* La6NbO12 (R-3): r2SCAN lattice vibrational entropy at 50 K 42 J/(mol K), lattice vibrational entropy at 100 K 141 J/(mol K), lattice vibrational entropy at 200 K 334 J/(mol K), lattice vibrational entropy at 298 K 488 J/(mol K), lattice vibrational entropy at 600 K 792 J/(mol K), lattice vibrational entropy at 1000 K 1028 J/(mol K)
* AlMn2W (P4/mmm, no. 123): PBEsol+DMFT Sommerfeld coefficient γ 13.860 mJ/(mol K²)
* CrB-type ZrSi: r²SCAN, quasi-harmonic to first order, at constant pressure, with the electrons' part, if any heat capacity at constant pressure at 300 K (r2SCAN) 44.6 J/(mol K)
* LuHfN2 (P4/mmm), element: Hf: r²SCAN, harmonic, at constant volume harmonic heat capacity at 298 K by r2SCAN 80.0 J/(mol K)
* Cs2LiScI6 (P-3m1): r²SCAN+rVV10 constant-volume heat capacity at 50 K 160 J/(mol K), constant-volume heat capacity at 100 K 210 J/(mol K), constant-volume heat capacity at 200 K 237 J/(mol K), constant-volume heat capacity at 298 K 243 J/(mol K), constant-volume heat capacity at 600 K 248 J/(mol K), constant-volume heat capacity at 1000 K 249 J/(mol K)
* Cd3Th (P6_3/mmc, no. 194): r2SCAN distance to the convex hull 3 meV atom⁻¹, crystal binding energy relative to isolated atoms 2.47 eV/atom, D(E_F) 0.46 per eV per atom, bare electronic specific heat coefficient γ 4.32 mJ/(mol K²), calculated density 9.51 g/cm3, ΔE_f with SOC -0.189 eV/atom
* Rh2Ce3 (R-3, no. 148): r2SCAN distance to the convex hull 15 meV atom⁻¹, crystal binding energy relative to isolated atoms 5.19 eV/atom, D(E_F) 1.56 per eV per atom, bare electronic specific heat coefficient γ 18.35 mJ/(mol K²), calculated density 8.42 g/cm3
* Bi4Pd3RhBa2 (P-4m2, no. 115): r²SCAN+rVV10 distance to the convex hull 19 meV atom⁻¹, crystal binding energy relative to isolated atoms 4.02 eV/atom, D(E_F) 0.59 per eV per atom, bare electronic specific heat coefficient γ 13.8 mJ/(mol K²), calculated density 9.87 g/cm3, ΔE_f with SOC -0.607 eV/atom
* Ca12Be17O29 (F-43m): r2SCAN constant-volume heat capacity at 50 K 64 J/(mol K), constant-volume heat capacity at 100 K 290 J/(mol K), constant-volume heat capacity at 200 K 690 J/(mol K), constant-volume heat capacity at 298 K 945 J/(mol K), constant-volume heat capacity at 600 K 1270 J/(mol K), constant-volume heat capacity at 1000 K 1375 J/(mol K)
* Os3Eu2B5 (C2, no. 5): r2SCAN distance to the convex hull 0.0 meV atom⁻¹, crystal binding energy relative to isolated atoms 6.44 eV/atom, D(E_F) 0.57 per eV per atom, bare electronic specific heat coefficient γ 13.5 mJ/(mol K²), calculated density 10.81 g/cm3, ΔE_f with SOC -0.466 eV/atom
* CrIrSi2 (P21/c): PET-OMat, harmonic, on a structure that the potential relaxed and DFT didn't first phononic band gap edge ratio from a machine-learned interatomic potential (upper/lower, 1 when there is no gap) 1, zero-point energy from a machine-learned potential 46.6 meV atom⁻¹, MLIP vibrational entropy S_vib at 298 K 98.4 J/(mol K)
* Ga4PdRh2Ca (R-3m, no. 166): r2SCAN distance to the convex hull 102 meV atom⁻¹, crystal binding energy relative to isolated atoms 4.18 eV/atom, D(E_F) 0.44 per eV per atom, bare electronic specific heat coefficient γ 8.32 mJ/(mol K²), calculated density 7.64 g/cm3
* PtRh2LaB (P4/mmm, no. 123): PBEsol+DMFT Sommerfeld coefficient γ 0.990 mJ/(mol K²)
* Ba8Rh2Au3 (C2/m): r2SCAN distance to the convex hull 29 meV atom⁻¹, crystal binding energy relative to isolated atoms 3.34 eV/atom, D(E_F) 0.59 per eV per atom, bare electronic specific heat coefficient γ 18.1 mJ/(mol K²), calculated density 5.68 g/cm3, ΔE_f with SOC -0.451 eV/atom
* SnAg6 (R-3m, no. 166): r2SCAN distance to the convex hull 37 meV atom⁻¹, crystal binding energy relative to isolated atoms 2.89 eV/atom, D(E_F) 0.25 per eV per atom, bare electronic specific heat coefficient γ 4.20 mJ/(mol K²), calculated density 9.97 g/cm3, ΔE_f with SOC 0.039 eV/atom
* AlPd2Ce (Pnma, no. 62): r2SCAN crystal binding energy relative to isolated atoms 4.81 eV/atom, D(E_F) 0.67 per eV per atom, bare electronic specific heat coefficient γ 6.28 mJ/(mol K²), calculated density 8.10 g/cm3 [lab value: Sommerfeld coefficient = 110 mJ/(mol K²) (YPd2Si type, polycrystal)]
* Zn2SeS (P-4m2): r2SCAN 300 K volume 21.29 Å³/atom, density at 300 K 4.71 g/cm3, bulk modulus without zero-point or thermal effects 71 GPa, bulk modulus of elasticity at 0 K 70 GPa, bulk modulus of elasticity at 300 K 69 GPa, C_p(300 K) 93.2 J/(mol K)
* MgLaSr (I4mm, no. 107): r2SCAN distance to the convex hull 92 meV atom⁻¹, crystal binding energy relative to isolated atoms 2.47 eV/atom, D(E_F) 0.85 per eV per atom, bare electronic specific heat coefficient γ 6.03 mJ/(mol K²), calculated density 3.60 g/cm3
* Ag2ZnPd4 (Immm, no. 71): PBEsol+DMFT Sommerfeld coefficient γ 6.699 mJ/(mol K²)
* NbW3 (Immm): PBEsol frequency of the lowest Γ-point optical mode (negative values denote imaginary frequencies) 153.3 1/cm, mean coefficient of linear thermal expansion at T = 300 K 4.527 10⁻⁶/K, mean Gruneisen parameter ⟨γ⟩ (300 K) 1.596, C_p at 300 K 95.56 J/(mol K), entropy at 298.15 K 125.84 J/(mol K)
* AlBiCa2O6 (P2_1/c, no. 14): r2SCAN constant-volume heat capacity at 50 K 22 J/(mol K), constant-volume heat capacity at 100 K 75 J/(mol K), constant-volume heat capacity at 200 K 155 J/(mol K), constant-volume heat capacity at 298 K 195 J/(mol K), constant-volume heat capacity at 600 K 233 J/(mol K), constant-volume heat capacity at 1000 K 243 J/(mol K)
* Ga3Ag5 (Pmm2, no. 25): r2SCAN distance to the convex hull 51 meV atom⁻¹, crystal binding energy relative to isolated atoms 2.82 eV/atom, D(E_F) 0.26 per eV per atom, bare electronic specific heat coefficient γ 4.96 mJ/(mol K²), calculated density 9.13 g/cm3
* MgLa3 (Pm-3m, no. 221): r2SCAN distance to the convex hull 38 meV atom⁻¹, crystal binding energy relative to isolated atoms 3.41 eV/atom, D(E_F) 1.12 per eV per atom, bare electronic specific heat coefficient γ 10.60 mJ/(mol K²), calculated density 5.42 g/cm3
* GaCdON (Pca2_1, no. 29): r2SCAN constant-volume heat capacity at 50 K 17.2 J/(mol K), constant-volume heat capacity at 100 K 36.8 J/(mol K), constant-volume heat capacity at 200 K 63.2 J/(mol K), constant-volume heat capacity at 298 K 77.6 J/(mol K), constant-volume heat capacity at 600 K 92.8 J/(mol K), constant-volume heat capacity at 1000 K 97.2 J/(mol K)
* RuMgBiO6 (P-31c, no. 163): r2SCAN constant-volume heat capacity at 50 K 23.4 J/(mol K), constant-volume heat capacity at 100 K 63.0 J/(mol K), constant-volume heat capacity at 200 K 133.2 J/(mol K), constant-volume heat capacity at 298 K 171.9 J/(mol K), constant-volume heat capacity at 600 K 208.8 J/(mol K), constant-volume heat capacity at 1000 K 218.7 J/(mol K)
* Pt5Ni2Ta (Pbam, no. 55): r2SCAN distance to the convex hull 58 meV atom⁻¹, crystal binding energy relative to isolated atoms 6.10 eV/atom, D(E_F) 0.69 per eV per atom, bare electronic specific heat coefficient γ 13.12 mJ/(mol K²), calculated density 18.32 g/cm3, ΔE_f with SOC -0.383 eV/atom
* Nb3V2W4 (P-3m1): r2SCAN distance to the convex hull 65 meV atom⁻¹, crystal binding energy relative to isolated atoms 6.73 eV/atom, D(E_F) 0.83 per eV per atom, bare electronic specific heat coefficient γ 17.73 mJ/(mol K²), calculated density 12.96 g/cm3, ΔE_f with SOC 0.001 eV/atom
* Ta4Al5 (I4/mmm): r2SCAN distance to the convex hull 56 meV atom⁻¹, crystal binding energy relative to isolated atoms 5.81 eV/atom, D(E_F) 0.34 per eV per atom, bare electronic specific heat coefficient γ 7.20 mJ/(mol K²), calculated density 9.71 g/cm3, ΔE_f with SOC -0.286 eV/atom
* Al3Nb2Hf2 (P6/mmm, no. 191), at the lattice parameters of Hf2Zr2Al3: PBEsol+DMFT Sommerfeld coefficient γ 17.766 mJ/(mol K²)
* V2ScB6 (P6/mmm, no. 191), (10-10) slab, t_film = 4.5 Å: PBEsol+DMFT Sommerfeld coefficient γ 15.750 mJ/(mol K²)
* BaNiPtAl5 (Imm2): r2SCAN distance to the convex hull 18 meV atom⁻¹, crystal binding energy relative to isolated atoms 4.46 eV/atom, D(E_F) 0.28 per eV per atom, bare electronic specific heat coefficient γ 5.20 mJ/(mol K²), calculated density 5.69 g/cm3, ΔE_f with SOC -0.668 eV/atom
* SnAs3 (R-3m): r2SCAN distance to the convex hull 0.0 meV atom⁻¹, crystal binding energy relative to isolated atoms 3.01 eV/atom, D(E_F) 0.22 per eV per atom, bare electronic specific heat coefficient γ 2.08 mJ/(mol K²), calculated density 5.84 g/cm3, ΔE_f with SOC -0.038 eV/atom